DFT results

double perovskite neodymium magnesium titanate, 300 K by r2SCAN => lattice thermal conductivity along the a axis 5.9 W/m·K, b-direction phonon thermal conductivity k_ph 4.7 W/m·K, lattice thermal conductivity along the c axis 6.2 W/m·K
Mg3HgO4 (magnesium mercury oxide) (space group Pmn2_1, orthorhombic), 300 K by r2SCAN => lattice thermal conductivity along the a axis 11 W/m·K, b-direction phonon thermal conductivity k_ph 8.7 W/m·K, lattice thermal conductivity along the c axis 14 W/m·K
Ca2RhSnO6 (calcium rhodium tin oxide) (space group P2_1/c, monoclinic), 300 K by r2SCAN => lattice thermal conductivity along the a axis 7.2 W/m·K, b-direction phonon thermal conductivity k_ph 7.4 W/m·K, lattice thermal conductivity along the c axis 6.8 W/m·K
AgAu2O4 (silver gold oxide) (space group I4_1/a, tetragonal), 600 K by r2SCAN => lattice thermal conductivity along the a axis 7.0 W/m·K, b-direction phonon thermal conductivity k_ph 7.0 W/m·K, lattice thermal conductivity along the c axis 7.2 W/m·K
Al2CrS4 (space group P-1), at 300 K by r2SCAN => lattice thermal conductivity κ_L 3.0 W/m·K, κ_L (isotopically pure) 3.0 W/m·K, κ_ph with boundary scattering for 100 nm grains 2.5 W/m·K, lattice thermal diffusivity 1.4 mm²/s, ρc_v 2.04 MJ/(m³ K), anharmonic phonon line width in % of frequency (heat-capacity-weighted average) 5.5
LiMnO(AsO4) (space group P-1), at 300 K by r2SCAN+U => lattice thermal conductivity κ_L 6.8 W/m·K, κ_L (isotopically pure) 6.8 W/m·K, κ_ph with boundary scattering for 100 nm grains 5.0 W/m·K, lattice thermal diffusivity 2.4 mm²/s, ρc_v 2.84 MJ/(m³ K), anharmonic phonon line width in % of frequency (heat-capacity-weighted average) 2.5
NaAgF4 (sodium silver fluoride) (space group I4/mcm, tetragonal), 300 K by r2SCAN => lattice thermal conductivity along the a axis 1.8 W/m·K, b-direction phonon thermal conductivity k_ph 1.8 W/m·K, lattice thermal conductivity along the c axis 1.7 W/m·K
ScWN3 (scandium tungsten nitride) (space group P2_1/m, monoclinic), 600 K by r2SCAN => lattice thermal conductivity along the a axis 6.4 W/m·K, b-direction phonon thermal conductivity k_ph 9.8 W/m·K, lattice thermal conductivity along the c axis 6.1 W/m·K
Ba4AlSbO8 (space group Cmmm), at 300 K by r2SCAN => lattice thermal conductivity κ_L 4.9 W/m·K, κ_L (isotopically pure) 4.9 W/m·K, κ_ph with boundary scattering for 100 nm grains 3.2 W/m·K, lattice thermal diffusivity 2.2 mm²/s, ρc_v 2.24 MJ/(m³ K), anharmonic phonon line width in % of frequency (heat-capacity-weighted average) 2.5
CsEuSiS4 (space group P212121), at 600 K by r2SCAN+rVV10 => lattice thermal conductivity along the a axis 0.50 W/m·K, b-direction phonon thermal conductivity k_ph 0.68 W/m·K, lattice thermal conductivity along the c axis 0.32 W/m·K
PrEr3S6 (praseodymium erbium sulfide) (space group P2_1/m, monoclinic), 300 K by r2SCAN => lattice thermal conductivity κ_L 3.6 W/m·K, κ_L (isotopically pure) 3.6 W/m·K, κ_ph with boundary scattering for 100 nm grains 2.3 W/m·K, lattice thermal diffusivity 2.2 mm²/s, ρc_v 1.65 MJ/(m³ K), anharmonic phonon line width in % of frequency (heat-capacity-weighted average) 1.7
Zn2TeSe (space group R3m, rhombohedral), 300 K by r2SCAN+rVV10 => lattice thermal conductivity along the a axis 12 W/m·K, b-direction phonon thermal conductivity k_ph 12 W/m·K, lattice thermal conductivity along the c axis 12 W/m·K
CuRhAsO6 (space group P-31c), at 600 K by r2SCAN => lattice thermal conductivity κ_L 3.9 W/m·K, κ_L (isotopically pure) 3.9 W/m·K, κ_ph with boundary scattering for 100 nm grains 3.5 W/m·K, lattice thermal diffusivity 1.0 mm²/s, ρc_v 3.80 MJ/(m³ K), anharmonic phonon line width in % of frequency (heat-capacity-weighted average) 4.4
Co3MnSe4 (space group P-43m), at 300 K by r2SCAN => lattice thermal conductivity κ_L 7.1 W/m·K, κ_L (isotopically pure) 7.2 W/m·K, κ_ph with boundary scattering for 100 nm grains 3.8 W/m·K, lattice thermal diffusivity 3.9 mm²/s, ρc_v 1.82 MJ/(m³ K), anharmonic phonon line width in % of frequency (heat-capacity-weighted average) 0.85
LaRh2O6 (lanthanum rhodium oxide) (space group P-31m, trigonal), 300 K by r2SCAN => lattice thermal conductivity κ_L 5.9 W/m·K, κ_L (isotopically pure) 5.9 W/m·K, κ_ph with boundary scattering for 100 nm grains 4.9 W/m·K, lattice thermal diffusivity 2.4 mm²/s, ρc_v 2.42 MJ/(m³ K), anharmonic phonon line width in % of frequency (heat-capacity-weighted average) 1.4
TiAl3-type Pd3In (space group I4/mmm, tetragonal), 600 K by r2SCAN (remark: metallic, and in good metals electrons carry most of the heat; by r2SCAN, their part is 170 W/(m K) at 300 K; the lattice part leaves out scattering by electrons, so may be too high) => lattice thermal conductivity along the a axis 2.7 W/m·K, b-direction phonon thermal conductivity k_ph 2.7 W/m·K, lattice thermal conductivity along the c axis 3.5 W/m·K
SrCuScSe3 (strontium copper scandium selenide) (space group Cmcm, orthorhombic), 300 K by r2SCAN => lattice thermal conductivity along the a axis 3.2 W/m·K, b-direction phonon thermal conductivity k_ph 1.4 W/m·K, lattice thermal conductivity along the c axis 1.6 W/m·K
CoGaRhO4 (cobalt gallium rhodium oxide) (space group P4_122, tetragonal), 600 K by r2SCAN+U => lattice thermal conductivity along the a axis 14 W/m·K, b-direction phonon thermal conductivity k_ph 14 W/m·K, lattice thermal conductivity along the c axis 15 W/m·K
Ag2BeSiSe4 (space group I-4), at 300 K by r2SCAN => lattice thermal conductivity along the a axis 0.89 W/m·K, b-direction phonon thermal conductivity k_ph 0.89 W/m·K, lattice thermal conductivity along the c axis 0.65 W/m·K
MnCrVS4 (manganese chromium vanadium sulfide) (space group Cm, monoclinic), 300 K by r2SCAN => lattice thermal conductivity along the a axis 3.5 W/m·K, b-direction phonon thermal conductivity k_ph 4.1 W/m·K, lattice thermal conductivity along the c axis 3.2 W/m·K
Y6CrSi2S14 (space group P1, triclinic), 300 K by r2SCAN => lattice thermal conductivity along the a axis 1.7 W/m·K, b-direction phonon thermal conductivity k_ph 1.6 W/m·K, lattice thermal conductivity along the c axis 1.6 W/m·K
CuTaO3 (copper tantalum oxide) (space group C2/m, monoclinic), 600 K by r2SCAN => lattice thermal conductivity along the a axis 1.8 W/m·K, b-direction phonon thermal conductivity k_ph 1.4 W/m·K, lattice thermal conductivity along the c axis 1.7 W/m·K
CaSnTeO6 (space group P312, trigonal), 600 K by r2SCAN => lattice thermal conductivity κ_L 4.8 W/m·K, κ_L (isotopically pure) 4.9 W/m·K, κ_ph with boundary scattering for 100 nm grains 3.7 W/m·K, lattice thermal diffusivity 1.7 mm²/s, ρc_v 2.83 MJ/(m³ K), anharmonic phonon line width in % of frequency (heat-capacity-weighted average) 2.1
Ga4SiO8 (space group C2/m, monoclinic), 600 K by r2SCAN => lattice thermal conductivity κ_L 5.4 W/m·K, κ_L (isotopically pure) 5.4 W/m·K, κ_ph with boundary scattering for 100 nm grains 4.3 W/m·K, lattice thermal diffusivity 1.5 mm²/s, ρc_v 3.57 MJ/(m³ K), anharmonic phonon line width in % of frequency (heat-capacity-weighted average) 5.4
KNaTeO3·3H2O (space group P31c, trigonal), 300 K by r2SCAN => lattice thermal conductivity κ_L 1.4 W/m·K, κ_L (isotopically pure) 1.4 W/m·K, κ_ph with boundary scattering for 100 nm grains 1.3 W/m·K, ρc_v 2.27 MJ/(m³ K)
rhodium(III) oxide(II), 600 K by r2SCAN => lattice thermal conductivity along the a axis 18 W/m·K, b-direction phonon thermal conductivity k_ph 21 W/m·K, lattice thermal conductivity along the c axis 21 W/m·K
Ca2CuCoN2 (calcium copper cobalt nitride) (space group Pmmm, orthorhombic), 300 K by r2SCAN => lattice thermal conductivity along the a axis 29 W/m·K, b-direction phonon thermal conductivity k_ph 20 W/m·K, lattice thermal conductivity along the c axis 6.2 W/m·K
bulk Janus 3R-molybdenum sulfide selenide, 300 K by r2SCAN+rVV10 => lattice thermal conductivity along the a axis 68 W/m·K, b-direction phonon thermal conductivity k_ph 68 W/m·K, lattice thermal conductivity along the c axis 3.3 W/m·K
Bi2MgMnO6 (space group R3), at 300 K by r2SCAN+U => lattice thermal conductivity along the a axis 3.7 W/m·K, b-direction phonon thermal conductivity k_ph 3.7 W/m·K, lattice thermal conductivity along the c axis 3.9 W/m·K
Ca10(PO4)6Te (space group P-3, trigonal), 300 K by r2SCAN => lattice thermal conductivity along the a axis 1.1 W/m·K, b-direction phonon thermal conductivity k_ph 1.1 W/m·K, lattice thermal conductivity along the c axis 1.5 W/m·K
PrCrO3 (space group Pnma), at 600 K by r2SCAN+U => lattice thermal conductivity along the a axis 3.7 W/m·K, b-direction phonon thermal conductivity k_ph 3.8 W/m·K, lattice thermal conductivity along the c axis 4.1 W/m·K
CaSeO4 (space group Cmce), at 300 K by r2SCAN => lattice thermal conductivity along the a axis 4.1 W/m·K, b-direction phonon thermal conductivity k_ph 2.9 W/m·K, lattice thermal conductivity along the c axis 4.2 W/m·K